With PBEsol+DMFT, we obtain for Ta6FeAl2 [P-62m] (in the Zr6FeAl2 lattice) a γ of 17.721 mJ/(mol K²).
Calculations on the (0001) surface of RhPt2Al4 [R-3m] (13.7 Å film) with PBEsol+DMFT yield a γ of 2.086 mJ/(mol K²).
With PBEsol+DMFT, we obtain for VWS4 [Amm2] a γ of 11.292 mJ/(mol K²).
With PBEsol+DMFT, we obtain for Ti2Co3Cu3 [Fmmm] a γ of 6.120 mJ/(mol K²).
Calculations on NaLaNiCuAs2 [P-6m2] (superlattice, 2/2 stacking) with PBEsol+DMFT yield a γ of 5.430 mJ/(mol K²).
Calculations on a (001)-oriented film of MoCo2 (approximately 8 Å in thickness, {0001}-oriented in the parent hexagonal frame, aluminum in place of the outermost cobalt) with PBEsol+DMFT yield a γ of 12.048 mJ/(mol K²).
With PBEsol+DMFT, we obtain for HfPd8 [I4/mmm] (uniaxial strain ∥ [001]: +1%) a γ of 14.130 mJ/(mol K²).
Calculations on the (110) surface of TaFe [Pm-3m] (8.6 Å film) with PBEsol+DMFT yield a γ of 6.554 mJ/(mol K²).